First-principles data

Task: estimate the HSE06 result for Va_{O}–B_{Mg} in MgO (remark: B_Mg–v_O can rearrange into a lower defect).
Answer: total magnetic moment in charge state +3 0 μ_B, total magnetic moment in charge state +2 1 μ_B, total magnetic moment in charge state +1 0 μ_B, total magnetic moment in charge state 0 1 μ_B and total magnetic moment in charge state -1 2 μ_B